DFT results

We ran r²SCAN on tetragonal Cu1 La1 Sb2 [No. 129] and found that its plasma energy ħω_p is 4.8 eV, its rms Fermi velocity is 0.75 ×10⁶ m/s, its total DOS at the Fermi level (both spins) is 0.39 per eV per atom, its electron-phonon coupling parameter λ_ep is 0.52, its transport EPC parameter is 0.68 and its median phonon energy weighted by α_tr²F(ω)/ω is 11 meV.
When monoclinic H1 Hg2 O6 Re1 [No. 8] is calculated with r2SCAN+rVV10, the energy offset between the first and second valence bands is 0.07 eV.
When MnOF2 [P21/c] is calculated with r²SCAN, the hull distance is 238 meV atom⁻¹, the atomization energy per atom is 4.12 eV per atom and the mass density is 3.55 g cm⁻³.
We ran phonons at Γ and the response to a field (r2SCAN+rVV10) on tetradymite-type Bi2TeSe2 and found that its low-frequency dielectric constant used as input to AMSET is 73.2 and its effective polar optical phonon energy ħω_po is 18 meV.
When trigonal As4 Ca1 Mg5 [No. 164] is calculated with PET-MAD-S 1.6 (machine-learned potential), the cell volume per atom is 22.2 Å^3/atom.
We ran r2SCAN+rVV10 on C15H18ClNO [P21] and found that its number of electrons in occupied 2p states per N atom is 3.4, its centre of gravity of the occupied N 2p states with respect to the top of the valence band is -4.99 eV, its number of electrons in occupied 3p states per Cl atom is 5.1 and its centre of gravity of the occupied Cl 3p states with respect to the top of the valence band is -2.60 eV.
We ran r2SCAN+U on tetragonal Ni1 O6 Ta1 Ti1 [No. 102] and found that its highest spin moment in any atom-centred sphere is 1.05 Bohr magnetons and its energy of the lowest competing magnetic order relative to the lowest altermagnetic order is -17 meV per magnetic atom.
We ran r²SCAN on tetragonal Mg3 Sc1 [No. 123] and found that its fractional change in magnetic moment per fractional change in volume is 1.43 and its bulk modulus −V(∂P/∂V) is 43.5 GPa.
We ran r²SCAN on rhombohedral BaBiO3 [No. 148] and found that its softest optical mode frequency at q = 0 (negative if unstable) is -36.37 cm⁻¹.
We ran GGA-PBEsol on rhombohedral La1 O9 Sr3 Y3 [No. 146] and found that its heat of formation is -3.23 eV per atom.
We ran r2SCAN+U on rhombohedral Ni3 O6 W1 [No. 146] and found that its cell volume per atom is 10.3 Å^3/atom.
We ran HSE on a zinc interstitial in beta-Zn2P2O7 [No. 12] (remark: further charges may be stable) and found that its charge-state transition level (2+/0) referenced to the VBM is 4.43 eV and its charge-state transition level (2+/0) under the CBM is 1.50 eV.
In experiments on Bi4 Ge1 Te7 (P-3m1), the band gap is 0.21 eV (electrical resistivity). When trigonal Bi4 Ge1 Te7 [No. 164] is calculated with HSE06+D3, the calculated smallest direct band-gap energy E_g,dir is 0.73 eV.
When orthorhombic Sc1 Y3 Zn1 [No. 63] is calculated with r²SCAN, the elastic constant C11 is 84.8 GPa, the elastic constant C12 is 45.0 GPa, the elastic constant C13 is 26.1 GPa, the elastic constant C22 is 89.4 GPa, the elastic constant C23 is 19.0 GPa and the elastic constant C33 is 93.1 GPa.
When holes in orthorhombic Li3 Nb1 O4 [No. 31] is calculated with r2SCAN+SOC (remark: The holes are so heavy that they may hop rather than move in bands, which the calculation assumes), the maximum PF/τ at room temperature is 17 ×10¹⁰ W/(m K² s), the maximum PF/τ at 600 K is 23 ×10¹⁰ W/(m K² s) and the maximum PF/τ at 900 K is 24 ×10¹⁰ W/(m K² s).
When Hf–Si–O glass (18.3 at.% Hf, 15 at.% Si and 66.7 at.% O) is calculated with r2SCAN with HSE06's shift (remark: a learned potential made the glass), the calculated optical band gap (Tauc) is 5.902 eV and the n(633 nm) is 1.803.
We ran r2SCAN+rVV10 with HSE06 band edges on CoAl(110) on ZrO2(100) (polar orthorhombic hafnia structure) and found that its n-type Schottky barrier is 1.63 eV.
When trigonal As1 B1 In3 P3 [No. 156] is calculated with DFT-LDA, the D(E) averaged from about 0.2 eV below to about 0.2 eV above E_F is 0.067 states/eV per atom.
When triclinic Li1 O5 P1 Te1 [No. 2] is calculated with r²SCAN, the principal component of the electric field gradient at the lithium site is -0.048 ×10²¹ V/m², the (V_xx − V_yy)/V_zz at the Li site is 0.70, the magnitude of the Li quadrupole coupling constant is 0.046 MHz, the highest-frequency Li NQR line is 0.025 MHz, the principal component of the electric field gradient at the phosphorus site is -2.93 ×10²¹ V/m² and the (V_xx − V_yy)/V_zz at the P site is 0.41.
When monoclinic Ba3 O6 Si1 [No. 15] is calculated with r²SCAN, the mass density is 5.32 g cm⁻³, the formation energy ΔE_cp relative to the most competing phases is 72 meV atom⁻¹ and the atomization energy per atom is 5.62 eV per atom.
We ran r2SCAN+U+rVV10 on monoclinic Co1 I4 Rb2 [No. 11] and found that its highest spin moment in any atom-centred sphere is 2.58 Bohr magnetons.
We ran r2SCANh on cubic Cd1 Cs2 Ge4 [No. 216] and found that its calculated E_g is 1.57 eV.
When Rb2NaLiSe2 [Ibam] is calculated with r2SCAN+rVV10, the principal component of the electric field gradient at the rubidium site is 1.81 ×10²¹ V/m², the (V_xx − V_yy)/V_zz at the Rb site is 0.50, the magnitude of the Rb quadrupole coupling constant is 5.86 MHz, the highest-frequency Rb NQR line is 3.05 MHz, the principal component of the electric field gradient at the sodium site is 0.63 ×10²¹ V/m² and the (V_xx − V_yy)/V_zz at the Na site is 0.75.
When rock-salt TiC [No. 225] is calculated with r2SCAN+SOC (remark: The undoped crystal's own electrons and holes change the coefficient by 10 μV/K or more up to 10²¹ per cm³ at 300 K, up to 10²¹ at 600 K and up to 10²¹ at 900 K, and the second set's often at heavier doping and lower temperature too. Those values, of which some even have their sign reversed, hang on the overlap, and on giving electrons and holes the same relaxation time. r2SCAN can close a real gap. HSE06 gives these bands no gap), the intrinsic thermopower at room temperature with a scattering rate proportional to the density of states is -3 μV K⁻¹, the intrinsic thermopower at 600 K with a scattering rate proportional to the density of states is -4 μV K⁻¹ and the intrinsic thermopower at 900 K with a scattering rate proportional to the density of states is -5 μV K⁻¹.